Calculated properties

Within PBEsol+SOC, Na2MnSnI6 (space group R3) is found to have a magnetic moment per atom of 0.50 Bohr magnetons per atom.
Within DFT-r2SCAN, CaMgAgIn (space group F-43m) is found to have an average volume per atom of 23.1 A^3/atom.
IrPd3Al4 (space group P4/mmm) was studied in DFT-PBEsol, where its lowest optical-branch frequency at the BZ center (negative for an imaginary mode) equals 70.28 cm-1, its phonon-limited basal-plane resistivity at 300 K equals 11.82 μΩ cm, its phonon-limited resistivity along the c axis at 300 K equals 12.24 μΩ cm, its λ_e-ph equals 0.438 and its average distance an electron travels between collisions at 300 K equals 13.22 nm.
Within r2SCAN+rVV10, C18H16N2S3 (space group C2/c) is found to have a formation energy relative to the convex hull of 165 meV per atom, an atomisation energy per atom of 5.01 eV/atom and a volumetric mass density of 1.51 g/cm3.
V5W2Cr2 (space group P-1) was studied in DFT-r2SCAN, where its ρλ figure of merit along the worst transport axis equals 14.4 ×10⁻¹⁶ Ω m².
K3TcO4 (space group Pmn2_1) was studied in r2SCAN shifted to the HSE06 gap, where its computed absorption onset energy minus bandgap equals 0.20 eV, its photon energy at which the direct absorption coefficient reaches 10 μm⁻¹ equals 3.20 eV, its direct absorption coefficient at 589 nm equals 0.00 per μm and its ideal solar conversion efficiency of a 0.5 micron thick PV cell without phonon-assisted absorption equals 6.9 %.
Within Boltzmann equation in r2SCAN, with Be's mass set to 72.6, BeGeN2 (space group Pna2_1) (temperature: 300, mass of: Be, mass: 72.6) is found to have a wave-like tunneling fraction of the lattice thermal conductivity at 300 K from the Boltzmann transport equation in r2SCAN with the mass of one element altered of 0.36 %, a four-phonon contribution to the total scattering rate of heat-carrying phonons at 300 K with one element's mass modified (BTE, r2SCAN) of 2.4 %, a phonon MFP at 50% κ_L accumulation at 300 K from the r2SCAN BTE with the atomic mass of one element modified of 200.7 nm, an a-axis lattice thermal conductivity κ_lat at 300 K with mass substitution on one element (r2SCAN, phonon BTE) of 53.51 W/mK, a b-axis lattice thermal conductivity at 300 K (BTE, r2SCAN) with the atomic mass of one element changed of 56.37 W/mK and a phonon thermal conductivity in the c direction at 300 K from the BTE with r2SCAN force constants and one element assigned a different mass of 56.42 W/mK.
SrScBi (space group I4/mmm) was studied in r2SCAN+rVV10, where its R(450 nm) equals 42 %, its R(550 nm) equals 38 %, its R(633 nm) equals 31 % and its R(650 nm) equals 30 %.
Within r2SCAN+rVV10, tetragonal Zr3Te (100) grown on cubic TiCoSb (100) is found to have a shortest distance across the interface of 2.50 Å and an interface dipole (ID) of -0.32 eV.
Within r2SCAN with spin–orbit coupling, holes in Mg2CdO3 (space group Cc) is found to have a (S²σ/τ)_max at T = 300 K of 12 ×10¹⁰ W/(m K² s), a (S²σ/τ)_max at T = 600 K of 18 ×10¹⁰ W/(m K² s) and a (S²σ/τ)_max at T = 900 K of 21 ×10¹⁰ W/(m K² s).
Ba5Rh2Au (space group I4/mcm) was studied in DFT-r2SCAN, where its imaginary part of the interband dielectric function at 3 eV equals 8.8 and its imaginary part of the interband dielectric function at 5 eV equals 4.0.
Within DFT-r2SCAN, Mg2ZrIr3 (space group Cmmm) is found to have an average partial charge on magnesium by Bader partitioning of 1.62 e, an average partial charge on zirconium by Bader partitioning of 1.78 e and an average partial charge on iridium by Bader partitioning of -1.67 e.
An arsenic vacancy defect (Vac_{As}) in zinc-blende gallium(III) arsenide (space group F-43m) was studied in DD-RSH-CAM, where its trap level E_t − E_v (1+/0) equals 0.92 eV, its donor ionization energy (1+/0) equals 0.61 eV, its acceptor ionization energy (0/1−) equals 1.14 eV, its trap depth E_c − E_t (0/1−) equals 0.39 eV, its trap level E_t − E_v (1−/3−) equals 1.32 eV and its trap depth E_c − E_t (1−/3−) equals 0.21 eV.
Zr3AlN (space group Cmcm) (absolute temperature 600 K) was studied in DFT-r2SCAN, where its median mean free path of heat carriers equals 32 nm, its median v_g of heat-carrying phonons equals 3.4 km/s and its median phonon scattering time for heat-carrying modes equals 9.3 ps.
AgTiF6 (space group P-1) (at 300 K) was studied in DFT-r2SCAN, where its phonon thermal conductivity equals 2.1 W/mK, its κ_lat without phonon-isotope scattering equals 2.1 W/mK, its lattice contribution to the thermal conductivity with 100 nm grains equals 1.8 W/mK, its phonon thermal diffusivity equals 0.82 mm²/s, its C_V equals 2.52 MJ/(m³ K) and its heat-capacity-weighted mean anharmonic linewidth relative to frequency (%) equals 6.7.
The (01-11) surface of hexagonal La2O3 (space group P-3m1) (slab: large) was studied in the study of adsorption in HSE06 (starting from r2SCAN's structures), where its energy of adsorption of OH from the Heyd–Scuseria–Ernzerhof (HSE06) functional equals 1.25 eV.